compound	space group	case	functional	remark	result
Ba4PdPtCl2	P2/m, No. 10	-	r²SCAN+rVV10	-	CIE 1976 lightness 54; a* value 4; b* value -1; chroma (C*ab) 4
LaCrCl2F4	I4/mmm	spins alternating (001) planes	PBE0	-	highest spin magnetic moment among all atomic sites 2.577 μB
SrBiO3	C2/m, No. 12	-	DFT-r2SCAN	-	single-crystal elastic constant C44 60.8 GPa; single-crystal elastic constant C55 60.0 GPa; single-crystal elastic constant C66 30.9 GPa; single-crystal elastic constant C15 5.0 GPa; single-crystal elastic constant C25 -13.1 GPa; single-crystal elastic constant C35 -19.6 GPa
Y2SiTe	I4_1/amd, No. 141	-	DFT-r2SCAN	-	net magnetic moment μ 0.0 μB per atom
TaSiTe	P4/nmm, No. 129	free-standing 2D crystal, 2 layers	DFT (LDA)	-	D(E) averaged from about 0.2 eV below to about 0.2 eV above EF 0.431 states/eV per atom
FrK2AgAu2Sb2	C2/m	-	DFT-HSE06	-	formation enthalpy -0.5 eV atom⁻¹
NiPdF6	R-3	-	r²SCAN+U	-	average volume per atom 12 A^3/atom
CsNaTiO3	Cmcm	Na vacancy, in the growth that favours it most	r²SCAN with HSE06 band edges	further charges may be stable	energy of formation for net charge +1 with the electron chemical potential at the VBM 1.75 eV; energy of formation for net charge 0 with the electron chemical potential at the VBM 1.64 eV; energy of formation for net charge -1 with the electron chemical potential at the VBM 2.79 eV
GaN	-	C-F pair (CGa–FN)	DFT-r2SCAN	-	metastable ε(2+/+) − Ev 2.36 eV; metastable ε(+/0) − Ev 2.23 eV
Pd8AuAs2	C2/m, No. 12	-	DFT-r2SCAN	-	per-atom electron population of the occupied Pd(4d) states 9.3; occupied Pd 4d band centre relative to EF -2.73 eV; per-atom electron population of the occupied Au(5d) states 9.7; occupied Au 5d band centre relative to EF -3.83 eV; per-atom electron population of the occupied As(4s) states 1.6; occupied As 4s band centre relative to EF -12.43 eV
SrHOCl	P6_3mc, No. 186	+0.75% biaxial strain in the (11-20) plane	DFT-PBEsol	-	average volume per atom 18 A^3/atom
Mg2Co3P	P6_3/mmc, No. 194	-	DFT-r2SCAN	-	unscreened Drude plasma energy 2.50 eV; minimum principal-axis bare plasma energy ħω_p,min 2.36 eV; lowest plasmon energy 17.57 eV; solar energy absorption of an opaque layer 45 %; visible transmittance T_vis at a film thickness of 10 nm 22 %; width of the energy range where the principal components of Re ε differ in sign 0.00 eV
TiFeIrAl	F-43m	-	PET-OMat-S (machine-learned potential)	-	polycrystalline shear modulus in the Voigt-Reuss-Hill approximation 115.5 GPa; Hill Young's modulus EH 291.6 GPa; C11 356.7 GPa; C12 128.3 GPa; C44 116.4 GPa; highest zone-center phonon frequency of the computed cell 330.1 1/cm
Y6AsTe3S2	C2/m, No. 12	-	r²SCAN+rVV10	-	ρλ figure of merit along the worst transport axis 66.0 ×10⁻¹⁶ Ω m²
Rb2Li2NpTe4	C2/m, No. 12	-	r²SCAN+rVV10	-	band center ε_5s − E_VBM of occupied Te states -9.66 eV; per-atom electron population of the occupied Te(5p) states 4.8; band center ε_5p − E_VBM of occupied Te states -1.25 eV
Hf3Ir2Au3	P-62m, No. 189	-	DFT-r2SCAN	-	Re εr at 633 nm wavelength -2.3; Im(ε) at 633 nm 18